At the r²SCAN level, BiPt3O6 (Cmmm) shows a mean interband ε2 from 800 to 2500 nm of 6.8.